DFT results

According to r²SCAN with HSE06 band edges, P vacancy in Mg2SnSiP4 in I-4 has a (0/-) CTL above the VBM of 1.60 eV and a (0/-) CTL below the CBM of 0.74 eV. According to r²SCAN+rVV10 with HSE06 band edges, an iodine atom occupying a tellurium lattice site (I_Te) in InSiTe in R-3m, No. 166 has a (+/0) CTL above the VBM of 0.88 eV and a (+/0) CTL below the CBM of 0.02 eV. According to HSE06, a carbon atom occupying a nitrogen lattice site (C_N) in Sr2GaGeN in P21/m, No. 11 has a (0/-) CTL above the VBM of 0.14 eV and a (0/-) CTL below the CBM of 0.36 eV. At the r²SCAN with HSE06 band edges level, a vacant gallium site (Va_Ga) in Sr2GaSbO6 in I4/m, No. 87 shows a (3+/+) CTL above the VBM of 0.69 eV, a (3+/+) CTL below the CBM of 2.54 eV, a (+/0) CTL above the VBM of 1.10 eV, a (+/0) CTL below the CBM of 2.14 eV, a (2-/3-) CTL above the VBM of 1.53 eV and a (2-/3-) CTL below the CBM of 1.70 eV. According to HSE06, Be vacancy in HgBeSe2 in I-42d has a (2+/0) CTL above the VBM of 0.47 eV, a (2+/0) CTL below the CBM of 1.39 eV, a (0/2-) CTL above the VBM of 0.68 eV and a (0/2-) CTL below the CBM of 1.17 eV. According to DD-RSH-CAM, hydrogen at an interstitial site (H_i) in CaBi2O4 in C2/m, No. 12 (remark: further charges may be stable) has a (+/0) CTL above the VBM of 3.70 eV and a (+/0) CTL below the CBM of 0.09 eV. At the r²SCAN with HSE06 band edges level, a beryllium atom occupying a boron lattice site (Be_B) in Mg3BN3 in P4/mmm, No. 123 shows a (0/-) CTL above the VBM of 0.06 eV and a (0/-) CTL below the CBM of 1.20 eV. At the r²SCAN+rVV10 with HSE06 band edges level, an oxygen atom occupying an antimony lattice site (O_Sb) in Ca2AuSb in Fm-3m, No. 225 shows a (0/-) CTL above the VBM of 0.00 eV and a (0/-) CTL below the CBM of 0.36 eV.